AlB2-type NbB₂ (P6/mmm, no. 191); DFT-r2SCAN; unit cell volume: 27.72 Å³; number of formula units Z: 1
Bi₂TiAlO₆ (Fm-3m, no. 225); PET-OMat-S (machine-learned potential); cell volume (40 atoms): 468.4 Å³; volume per atom: 11.71 Å³